First-principles data

* tetragonal BeZnGe2As4 (space group I-42m): HSE conventional cell volume 338.0 Å³, number of atoms in the cell 16